Simulation summary

Within r2SCAN, NiCuSe$_3$ (space group C2/m, no. 12) is found to have a real part of the dielectric constant at a wavelength of 633 nm of -6.4 and an optical dielectric constant (imaginary part, 633 nm) of 20.
Within r2SCAN, SnGa$_4$In$_2$ (space group Cmmm, no. 65) is found to have a real part of the dielectric constant at a wavelength of 633 nm of -50 and an optical dielectric constant (imaginary part, 633 nm) of 21.
Within r2SCAN, Pd8SiSb2 (space group C2/m) is found to have a real part of the dielectric constant at a wavelength of 633 nm of -5.3 and an optical dielectric constant (imaginary part, 633 nm) of 16.
In$_{15}$Mg$_4$La (space group P4/mmm, no. 123) was studied in r2SCAN, where its real part of the dielectric constant at a wavelength of 633 nm equals -36 and its optical dielectric constant (imaginary part, 633 nm) equals 18.
Cd$_7$Sc (space group Cmcm, no. 63) was studied in r2SCAN, where its real part of the dielectric constant at a wavelength of 633 nm equals -11 and its optical dielectric constant (imaginary part, 633 nm) equals 27.
Within r2SCAN, IrFe$_3$Ti$_2$ (space group P6$_3$/mmc, no. 194) is found to have a real part of the dielectric constant at a wavelength of 633 nm of -3.3 and an optical dielectric constant (imaginary part, 633 nm) of 28.
SnInAgMg (space group Cm, no. 8) was studied in r2SCAN, where its real part of the dielectric constant at a wavelength of 633 nm equals -6.0 and its optical dielectric constant (imaginary part, 633 nm) equals 33.
SrRhCu2Ga4 (space group R-3m) was studied in r2SCAN, where its real part of the dielectric constant at a wavelength of 633 nm equals -3.5 and its optical dielectric constant (imaginary part, 633 nm) equals 14.
Zn$_4$Au$_2$Cu (space group R$\bar{3}$m, no. 166) was studied in r2SCAN, where its real part of the dielectric constant at a wavelength of 633 nm equals -22 and its optical dielectric constant (imaginary part, 633 nm) equals 7.7.
Within r2SCAN, Zr$_3$GeB (space group Cmcm, no. 63) is found to have a real part of the dielectric constant at a wavelength of 633 nm of 1.8 and an optical dielectric constant (imaginary part, 633 nm) of 16.
TaNb5Ir2 (space group P-4m2) was studied in r2SCAN, where its real part of the dielectric constant at a wavelength of 633 nm equals -3.3 and its optical dielectric constant (imaginary part, 633 nm) equals 38.
Within r2SCAN, yttrium dialuminide (space group P6$_3$/mmc, no. 194) is found to have a real part of the dielectric constant at a wavelength of 633 nm of 4.1 and an optical dielectric constant (imaginary part, 633 nm) of 32.
platinum monosilicide (space group R$\bar{3}$m, no. 166) was studied in r2SCAN, where its real part of the dielectric constant at a wavelength of 633 nm equals -7.4 and its optical dielectric constant (imaginary part, 633 nm) equals 14.
Within r2SCAN, Sr3Zn11 (space group Immm) is found to have a real part of the dielectric constant at a wavelength of 633 nm of -12 and an optical dielectric constant (imaginary part, 633 nm) of 18.
Au$_3$CuBa$_2$As$_4$ (space group P$\bar{4}$m2, no. 115) was studied in r2SCAN, where its real part of the dielectric constant at a wavelength of 633 nm equals 5.6 and its optical dielectric constant (imaginary part, 633 nm) equals 12.
LaPd2Si (space group Cmcm) was studied in r2SCAN, where its real part of the dielectric constant at a wavelength of 633 nm equals -0.33 and its optical dielectric constant (imaginary part, 633 nm) equals 12.